Simulation summary

r²SCAN gives the Hf-Pd-Zn compound Hf<sub>3</sub>Pd<sub>2</sub>Zn<sub>4</sub> (#12) a number of 5d electrons per hafnium atom in filled states of 3.4, a band center ε_5d − E<sub>F</sub> of occupied Hf states of -2.31 eV, a number of 4d electrons per palladium atom in filled states of 9.3, a band center ε_4d − E<sub>F</sub> of occupied Pd states of -3.69 eV, a number of 3d electrons per zinc atom in filled states of 9.9 and a band center ε_3d − E<sub>F</sub> of occupied Zn states of -7.52 eV.
r²SCAN gives the (010) facet of Mn-Co-Al compound MnCo<sub>6</sub>Al<sub>5</sub> (#65) (outermost layer Co<sub>2</sub>Al<sub>2</sub>, subsurface MnCo<sub>2</sub>Al) a magnetic moment within the atomic spheres of the uppermost Co atoms of 1.30 μB and a magnetic moment within the atomic spheres of the uppermost Mn atoms of 3.09 μB.
PBE0 predicts that the oxygen vacancy paired with an arsenic-on-germanium substitution (VO–AsGe) in tetragonal germanium dioxide has a transition level (+1/+3) above E<sub>v</sub> of 1.89 eV and a transition level (-1/+1) above E<sub>v</sub> of 4.02 eV.
r2SCAN+rVV10 gives C<sub>12</sub>H<sub>14</sub>Cl<sub>2</sub> (#14) a V/N of 9.1 Å³ per atom.